Computed values

RbLiSe (P4/nmm, No. 129), at 300 K
functional: r2SCAN+rVV10
cubic forces at classical thermal displacements percent of harmonic: 22
four phonon percent of heat carrying phonons scattering: 13
tunnelling percent of conductivity: 4

Y3Mg3Ir2Zn (P-62m, No. 189)
functional: r2SCAN
mean Bader charge (Y): 1.60 e
mean Bader charge (Mg): 1.39 e
mean Bader charge (Ir): -3.04 e
mean Bader charge (Zn): -2.88 e

(11-2)-oriented CaAgZn surface (C2/m, No. 12)
functional: r2SCAN+rVV10
work function: 3.35 eV

GaAlSe3 (Cc, No. 9)
functional: r2SCAN+rVV10
electron mass (along [101]): 0.20 m_e
electron mass (along [10−1]): 0.40 m_e
electron mass (along b): 0.53 m_e

La8IrPt2C (P2/m, No. 10)
functional: r2SCAN
permittivity at 633 nm (ε1): -0.66
permittivity at 633 nm (ε2): 14

Hf2Si on Ge(111)
functional: r2SCAN
interface energy: 0.69 J/m²

BaAgTeF (P4/nmm, No. 129), F vacancy
functional: r2SCAN+rVV10 with HSE06 band edges
transition level above valence band (+1/0): 1.49 eV
transition level below conduction band (+1/0): 1.03 eV

Tl2Ag2NpS4 (C2/m, No. 12), 237Np Mössbauer spectroscopy
functional: r2SCAN
isomer shift against NpAl2 (Np): 1 mm/s

BaGaGe (P63/mmc)
functional: r2SCAN
field gradient Vzz (Ga): -0.36 ×10²¹ V/m²
field gradient's asymmetry (Ga): 0.00
quadrupole coupling size (Ga): 1.50 MHz
highest NQR line (Ga): 0.752 MHz
field gradient Vzz (Ge): -4.60 ×10²¹ V/m²
field gradient's asymmetry (Ge): 0.00

Ba4SrF10 (I4/m, No. 87), holes
functional: r2SCAN+SOC
remark: The holes are so heavy that they may hop rather than move in bands, which the calculation assumes
Seebeck coefficient at 300 K (doping 1e+18 per cm³): 838 μV/K
Seebeck coefficient at 300 K (doping 1e+19 per cm³): 639 μV/K
Seebeck coefficient at 300 K (doping 1e+20 per cm³): 441 μV/K
Seebeck coefficient at 300 K (doping 1e+21 per cm³): 242 μV/K

hexagonal C (0001)/tetragonal CaMoO4 (001)
functional: r2SCAN+rVV10
shortest distance across: 2.98 Å
interface dipole: -0.14 eV

CaMg4Cu2 (Cmmm, No. 65)
functional: r2SCAN
width of hyperbolic range: 0.00 eV
mean interband ε2 from 800 to 2500 nm: 33